Calculated properties

Compound & Space group & Functional & Remark & Result \\
\hline
HSi & P$\bar{3}$m1, trigonal & r2SCAN+D3(BJ) & - & unit-cell volume (4 atoms) 63.79 Å³; volume per atom 15.95 Å³ \\
Ba$_{2}$O$_{5}$Y$_{2}$ & P4/mmm, tetragonal & DFT-HSE06 & - & unit-cell volume (Z = 1) 160.9 Å³; volume per atom 17.88 Å³ \\
Br$_{8}$PaY & Cm, monoclinic & r2SCAN+rVV10 & - & unit-cell volume 668.0 Å³; number of atoms in the cell 20 \\
CNZr$_{3}$ & R3c, rhombohedral & DFT (LDA) & - & unit-cell volume (hexagonal axes) 430.9 Å³; number of formula units Z 6; volume per atom 14.36 Å³ \\
AuH$_{4}$NS$_{4}$W & I$\bar{4}$, tetragonal & DFT (LDA) & - & unit-cell volume (22 atoms) 332.8 Å³ \\
mercury(I) oxide & P6$_{1}$22, hexagonal & r2SCAN+rVV10 & - & unit-cell volume 340.7 Å³; number of formula units Z 6; volume per atom 18.93 Å³ \\
Fe$_{3}$Li$_{2}$O$_{5}$ & P1, triclinic & r2SCAN+U & - & unit-cell volume 186.8 Å³; number of formula units Z 2 \\
Ir2Zn3 & P-3m1 & vdW-DF-C09 & - & unit-cell volume (Z = 1) 77.59 Å³; volume per atom 15.52 Å³ \\
gamma′-Co$_{3}$Ti & - & DFT-PBE & - & unit-cell volume (Z = 1) 45.87 Å³ \\
In5AlP5As & P3m1 & GFN1-xTB (tight binding) & - & unit-cell volume 309.2 Å³; number of atoms in the cell 12; volume per atom 25.77 Å³ \\
Cs2O6IBr & Cm & SevenNet-0 (machine-learned potential) & - & unit-cell volume 435.3 Å³; number of formula units Z 2 \\
ordered Ga$_{0.25}$Al$_{0.75}$As & Pm, monoclinic & GFN1-xTB (tight binding) & - & unit-cell volume 177.8 Å³; number of atoms in the cell 8 \\
ilmenite cadmium metastannate & - & DFT-PBEsol & - & unit-cell volume (hexagonal axes) 391.8 Å³; number of formula units Z 6 \\
FeHgLa$_{2}$O$_{6}$ & R$\bar{3}$, rhombohedral & DFT-r2SCAN & - & unit-cell volume (hexagonal axes, Z = 3) 405.8 Å³ \\
LiSi2P3 & Imm2 & PET-MAD-S 1.6 (machine-learned potential) & - & unit-cell volume (12 atoms) 228.7 Å³ \\
NiCr2O4 & Imma & PET-OMat-S (machine-learned potential) & doubtful & unit-cell volume 304.1 Å³; number of formula units Z 4 \\